When orthorhombic FeTi$_{3}$TaO$_{10}$ in Imma is calculated with r²SCAN+U, the mass density is 5.02 g/cm³ and the E$_{hull}$ (compound itself excluded from the hull) is 39 meV/atom. We ran r²SCAN on Ba2ScSbO6 in Fm-3m and found that its mass density is 6.42 g/cm³, its E$_{hull}$ (compound itself excluded from the hull) is -126 meV/atom and its energy of cohesion is 5.72 eV per atom. Experiment gives Ba2ScSbO6 (tetragonal) a density of 6.54 g/cm³.